Simulation summary

According to r²SCAN+U+rVV10, CrOBr [Pmmn] has a theoretical density of 4.71 g/cm³ and a ΔE vs. competing phases of 59 meV/atom.
At the r²SCAN+rVV10 level, Pb3 Rb4 Sn1 [P-43n] shows a theoretical density of 5.09 g/cm³, a ΔE vs. competing phases of 12 meV/atom and a cohesive energy (E_coh) of 2.36 eV atom⁻¹.
According to r2SCAN, C1 Cr2 O5 [C2/c] has a theoretical density of 4.35 g/cm³, a ΔE vs. competing phases of 31 meV/atom and a cohesive energy (E_coh) of 5.60 eV atom⁻¹.
According to r2SCAN, O11 S2 Te1 Zn3 [P1] has a theoretical density of 3.83 g/cm³, a ΔE vs. competing phases of 36 meV/atom and a cohesive energy (E_coh) of 4.04 eV atom⁻¹.